rock salt MnN (space group Fm3̄m) / r²SCAN / elastic stiffness constant C11: 360 GPa / elastic stiffness constant C12: 126 GPa / elastic stiffness constant C44: 140 GPa
PaOICl (space group R3m) / r²SCAN+rVV10 / elastic stiffness constant C11: 162 GPa / elastic stiffness constant C12: 81.0 GPa / elastic stiffness constant C13: 10.1 GPa / elastic stiffness constant C33: 35.5 GPa / elastic stiffness constant C44: 8.5 GPa / elastic stiffness constant C14: 1.2 GPa
ScZr2Au (space group Immm) / r²SCAN / elastic stiffness constant C11: 144 GPa / elastic stiffness constant C12: 80.3 GPa / elastic stiffness constant C13: 78.8 GPa / elastic stiffness constant C22: 160 GPa / elastic stiffness constant C23: 45.9 GPa / elastic stiffness constant C33: 149 GPa
Sr₂HoTaO₆ (space group P2₁/c) / r²SCAN / elastic stiffness constant C44: 84.5 GPa / elastic stiffness constant C55: 76.7 GPa / elastic stiffness constant C66: 93.7 GPa / elastic stiffness constant C15: -1.3 GPa / elastic stiffness constant C25: 5.9 GPa / elastic stiffness constant C35: -7.1 GPa
ZrAgZnSn (space group Pmmm) / r²SCAN / elastic stiffness constant C44: 60.5 GPa / elastic stiffness constant C55: 55.1 GPa / elastic stiffness constant C66: 73.4 GPa
Ba₃Rh₂WO₉ (space group P6₃/mmc) / r²SCAN / elastic stiffness constant C11: 233 GPa / elastic stiffness constant C12: 91.3 GPa / elastic stiffness constant C13: 99.6 GPa / elastic stiffness constant C33: 250 GPa / elastic stiffness constant C44: 52.3 GPa
La₄Si₂O₇Se₃ (space group I4₁/amd) / r²SCAN / elastic stiffness constant C11: 185 GPa / elastic stiffness constant C12: 71.1 GPa / elastic stiffness constant C13: 66.0 GPa / elastic stiffness constant C33: 174 GPa / elastic stiffness constant C44: 36.8 GPa / elastic stiffness constant C66: 52.7 GPa
Ba₂RhN₂ (space group I4/mmm) / r²SCAN / elastic stiffness constant C11: 79.7 GPa / elastic stiffness constant C12: 57.9 GPa / elastic stiffness constant C13: 41.9 GPa / elastic stiffness constant C33: 125 GPa / elastic stiffness constant C44: 18.5 GPa / elastic stiffness constant C66: 40.1 GPa
CaMg2Ti2O7 (space group Cmc21) / r²SCAN / elastic stiffness constant C11: 294 GPa / elastic stiffness constant C12: 99.0 GPa / elastic stiffness constant C13: 125 GPa / elastic stiffness constant C22: 263 GPa / elastic stiffness constant C23: 123 GPa / elastic stiffness constant C33: 286 GPa
Zr₂Co₃Ga₄ (space group Fmmm) / r²SCAN / elastic stiffness constant C44: 90.9 GPa / elastic stiffness constant C55: 16.5 GPa / elastic stiffness constant C66: 80.2 GPa
LaCo₄Ge₄ (space group I4/m) / r²SCAN / elastic stiffness constant C16: -21.6 GPa
C₄H₁₄Br₄N₂Sn (space group P2₁/c) / r²SCAN+rVV10 / elastic stiffness constant C46: 0.5 GPa